Within r²SCAN+rVV10, Cd3Ti2 in P-3m1 (face: (0 0 1)) is found to have a flatness of the Wulff polyhedron of 1.32, a degree of elongation of the equilibrium particle shape of 1 and an A({0001})/A_total from the Wulff construction of 39 %.

Within optB86b-vdW, MgGa2As2S4 in P-3m1 is found to have an average volume per atom of 22.0 A^3/atom.

Within DFT (r2SCAN), Al3Ga2Pt3Si in I-4m2 is found to have an average volume per atom of 16.9 A^3/atom.

The Ti_Hf defect in NbHfN2 in P3m1 (sublattice concentration 1/9) was studied in DFT-PBEsol, where its electronic density of states near the Fermi level (within about 0.4 eV) equals 0.358 states/eV per atom.

Lu2CI2 in R-3m was studied in hybrid DFT (HSE06), where its calculated min. direct gap equals 1.29 eV.

Within DFT-PBEsol, In3P2N in I-4m2 is found to have a Hill shear modulus of 34.30 GPa, a Hill-averaged Young's modulus of 90.28 GPa, an elastic stiffness constant C11 of 139.6 GPa, an elastic stiffness constant C12 of 44.14 GPa, an elastic stiffness constant C13 of 66.57 GPa and an elastic stiffness constant C33 of 103.9 GPa.

Within DD-r²SCANH with spin-orbit coupling, LiIO3 in P63 is found to have a calculated VBM–CBM gap of 6.60 eV. Experimentally, it has a band gap of 4.0 eV (298 K).

NiAs-type CuSn was studied in DFT (r2SCAN), where its ab-plane ρ × λ equals 8.714 10⁻¹⁶ Ω m² and its ρ0 × λ (∥ c) equals 10.28 10⁻¹⁶ Ω m².

NbBaAsO5 in Pnma was studied in DFT (r2SCAN), where its surface energy weighted by Wulff facet area fractions equals 0.49 J/m2, its relative area of the most exposed facet family in the Wulff construction equals 54 %, its flatness of the Wulff polyhedron equals 2.44, its degree of elongation of the equilibrium particle shape equals 1.09, its degree of sphericity of the equilibrium crystal habit equals 0.79 and its 5 nm particle formation energy equals -2.500 eV/atom.

Within DFT-PBE, Na4BCO3 in P-31m is found to have an average volume per atom of 15.0 A^3/atom.

Within HSEsol, AlNaTe2 in I-42d is found to have a calculated min. direct gap of 3.11 eV, a ρ of 3.84 g/cm^3 and a decomposition energy (negative if stable) of 10 meV per atom.

Within HSE06@PBE, BAlP2 in R3m is found to have a calculated VBM–CBM gap of 1.17 eV.

Within PBEsol, Reuss's bound at 300 K, AlWTi2 in Fm-3m is found to have a BR (300 K, PBEsol) of 164 GPa.

Within hybrid DFT (HSE06), zirconium(IV) molybdate in C2/m is found to have a calculated VBM–CBM gap of 4.29 eV.

AuRbF6 in R-3 was studied in DD-r²SCANH with spin-orbit coupling, where its calculated VBM–CBM gap equals 7.15 eV.

PtCdO3 in Cmcm was studied in DFT (r2SCAN), where its net magnetic moment μ equals 0.00 Bohr magnetons per atom.